Simulation summary

r²SCAN+rVV10 run on Ga2SrAs2 (space group R-3m) finished: volume of the unit cell (hexagonal axes) = 361.5 Å³, number of atoms in the cell = 15
GGA-PBEsol run on In5AuNi2Pd2 (space group Pm) finished: volume of the unit cell = 182.1 Å³, number of formula units Z = 1, volume per atom = 18.21 Å³
GGA-PBEsol run on AuAgPt2 (space group P2/m) finished: volume of the unit cell (Z = 1) = 63.04 Å³
MACE-MPA-0 (machine-learned potential) run on AlAgCo2 (space group P4/mmm) finished: volume of the unit cell (4 atoms) = 52.93 Å³
GGA-PBEsol run on Hg7Se2Te5 (space group R3m) finished: volume of the unit cell (hexagonal axes, Z = 3) = 1379 Å³
r²SCAN run on Sn4CuLa2 (space group Amm2) finished: volume of the unit cell = 376.5 Å³, number of atoms in the cell = 14, volume per atom = 26.89 Å³
r²SCAN run on Al2Ga2AgCu3Te8 (space group C2) finished: volume of the unit cell = 900.8 Å³, number of formula units Z = 2
PET-OMat-S (machine-learned potential) run on CuAl7 (space group P-6m2) finished: volume of the unit cell (8 atoms) = 126.1 Å³
SCAN+rVV10 run on Pt5Hf (space group Cmmm) finished: volume of the unit cell (12 atoms) = 182.9 Å³
r²SCAN run on BiLi5O (space group Pna21) finished: volume of the unit cell = 427.3 Å³, number of atoms in the cell = 28, volume per atom = 15.26 Å³
r²SCAN run on Mg4PbTe2Se3 (space group Cm) finished: volume of the unit cell = 621.9 Å³, number of atoms in the cell = 20, volume per atom = 31.09 Å³
r²SCAN run on AlEuCa2O5 (space group P4mm) finished: volume of the unit cell (9 atoms) = 110.2 Å³
PET-OMat-S (machine-learned potential) run on Al2CuAgNi4 (space group R-3m) finished: volume of the unit cell (hexagonal axes, Z = 3) = 296.2 Å³
RPBE run on ScInN2 (space group R-3m) finished: volume of the unit cell (hexagonal axes, 12 atoms) = 150.8 Å³
rigid-ion Morse (force field) run on MgAl2O4 (magnesium aluminium oxide) (space group Imma) finished: volume of the unit cell = 255.3 Å³, number of formula units Z = 4
LAK run on Bi2PbO6 (space group P-31m) finished: volume of the unit cell = 147.3 Å³, number of atoms in the cell = 9, volume per atom = 16.36 Å³